First-principles data

According to PBEsol+DMFT at 600 K, paramagnetic, MnZrNbN<sub>2</sub> (P4/nmm, No. 129) (double counting: following, bands: pbesol, kelvin: 600) has a DMFT gap in the paramagnetic phase of 0.0 eV, a local magnetic moment at long times in dynamical mean-field theory of 2.50 μ_B and a DMFT instantaneous local magnetic moment of 3.01 μ_B.
According to r²SCAN+D3(BJ), HfTiS4 (C2/m) has an effective mass of electrons of 0.59 m_e.